Simulation summary

- NaBiGeTe3 [P3m1]: HSE06+D3 cell volume (Z = 1) 172.0 Å³, volume per atom 28.67 Å³
- BaAg3Zn2 [Cmcm]: r2SCAN+rVV10 cell volume (Z = 4) 514.1 Å³, volume per atom 21.42 Å³